When glassy Sn0.38Ga0.33Zn0.29O1.545 is calculated with r²SCAN (remark: a learned potential made the glass), the εs is 13.811.

We ran r²SCAN on amorphous As27Se43S30 (remark: a learned potential made the glass) and found that its εs is 8.240.

When glassy AlBOxNy (Al:B = 74:26, O:N = 78:22) is calculated with r²SCAN (remark: a learned potential made the glass), the εs is 7.722.

When glassy AlCaBOxNy (Al:Ca:B = 73:16:11, O:N = 93:7) is calculated with r²SCAN (remark: a learned potential made the glass), the εs is 8.120.

We ran r²SCAN on amorphous Zr67Ti33 oxide (remark: a learned potential made the glass) and found that its εs is 25.4.

We ran r²SCAN on glassy Ge0.21Sb0.29S0.5 (remark: a learned potential made the glass) and found that its εs is 17.117.

We ran r²SCAN on glassy Sn0.58Zr0.26In0.16O1.92 (remark: a learned potential made the glass) and found that its εs is 16.557.

When amorphous As22Te49S29 is calculated with r2SCAN+rVV10 (remark: a learned potential made the glass), the ε(0) is 23.8.

When glassy HfZrScOxNy (Hf:Zr:Sc = 85:9:6, O:N = 50:50) is calculated with r²SCAN (remark: a learned potential made the glass), the εs is 25.3.

We ran r²SCAN on amorphous Si92Zr8 oxynitride with 84% N (remark: a learned potential made the glass) and found that its εs is 8.748.

When glassy Zr0.95Lu0.05O1.975 is calculated with r²SCAN (remark: a learned potential made the glass), the εs is 22.767.

We ran r²SCAN on glassy Al0.54Sc0.28La0.18O1.5 (remark: a learned potential made the glass) and found that its εs is 14.440.

When glassy Sn0.69Al0.31O1.845 is calculated with r²SCAN (remark: a learned potential made the glass), the εs is 13.712.

We ran r²SCAN on amorphous Si92Al8 oxynitride with 75% N (remark: a learned potential made the glass) and found that its εs is 7.732.

When glassy Ge0.36As0.2Se0.44 is calculated with r²SCAN (remark: a learned potential made the glass), the εs is 14.806.

When glassy Ge0.25As0.1Se0.65 is calculated with r²SCAN (remark: a learned potential made the glass), the εs is 8.566.

We ran r²SCAN on glassy Al0.6P0.28B0.12O1.78 (remark: a learned potential made the glass) and found that its εs is 5.699.

When melt-quenched amorphous Hf-La-O (cation ratio Hf:La = 64:36) is calculated with r²SCAN (remark: a learned potential made the glass), the εs is 22.566.

When glassy Si0.53N0.26O0.08H0.13 (ρ = 2.185 g/cm³) is calculated with r²SCAN (remark: a learned potential made the glass), the εs is 10.267.

We ran r²SCAN on glassy La0.71Ti0.15Y0.14O1.575 (remark: a learned potential made the glass) and found that its εs is 23.246.

We ran r²SCAN on glassy In0.69Zn0.21W0.1O1.545 (remark: a learned potential made the glass) and found that its εs is 17.133.

We ran r²SCAN on glassy Zr0.56Hf0.44O2 (remark: a learned potential made the glass) and found that its εs is 21.933.

When glassy Hf0.87Si0.13O2 is calculated with r²SCAN (remark: a learned potential made the glass), the εs is 17.300.

We ran r²SCAN on glassy Al0.76Mg0.24O1.38 (remark: a learned potential made the glass) and found that its εs is 9.411.